DFT results

We ran EAM (force field) on Al1 Cu2 Pt1 [P-3m1] and found that its mean atomic volume is 13.2 Å³ per atom.
When SrO [P63/mmc] is calculated with r2SCAN meta-GGA, the E_form is -2.88 eV/atom. In experiments on SrO (Fm-3m), the formation enthalpy is -592 kJ/mol (298 K).
When Cl3 K1 V1 [Pnma] is calculated with r2SCAN+U, the volumetric mass density is 2.58 g/cc.
When C1 Hf2 N2 Nb1 [I4mm] is calculated with PET-OMAD-S (machine-learned potential), the arithmetic mean of the Voigt and Reuss shear moduli is 157.5 GPa, the isotropic Young's modulus in the Voigt–Reuss–Hill (VRH) scheme is 393.3 GPa, the c11 is 465.5 GPa, the c12 is 218.9 GPa, the c13 is 107.2 GPa and the c33 is 549.8 GPa.
We ran r2SCAN meta-GGA on Na2LiAlF6 [P21/c] and found that its electronic contribution to the dielectric constant is 1.91.
When Ga4 Se3 Sn1 Te1 [Pnma] is calculated with r2SCAN+rVV10, the Fröhlich electron–LO-phonon coupling constant α for the conduction band is 0.40, the large electron polaron binding energy is 10.1 meV, the dimensionless Fröhlich parameter α (holes) is 0.52, the Fröhlich polaron binding energy for holes is 13.2 meV and the average LO phonon energy is 25 meV.
When Hg2SnSe4 [I-4] is calculated with r2SCAN+rVV10, the Fröhlich electron–LO-phonon coupling constant α for the conduction band is 0.39, the large electron polaron binding energy is 6.0 meV, the dimensionless Fröhlich parameter α (holes) is 0.97 and the Fröhlich polaron binding energy for holes is 15.2 meV.
When NaCl-type MgSe is calculated with PET-OMAD-S (machine-learned potential), the longitudinal sound speed in the polycrystalline material is 5.307 km/s, the polycrystalline shear wave velocity is 3.157 km/s and the Θ_D (elastic) is 382.1 K.